First-principles data

r2SCAN+U gives Ag3 Mn1 O8 P2 in P-1 a magnetic moment of 0.00 μ_B/atom. LDA predicts that Bi1 O6 Rb1 V2 in I-42m has a magnetic moment of 0.06 μ_B/atom. r²SCAN gives N1 Zr2 in P-3m1 (remark: the magnetic order is undecided) a magnetic moment of 0.18 μ_B/atom. r²SCAN predicts that Al3 Re4 in I4/mmm has a magnetic moment of 0.00 μ_B/atom.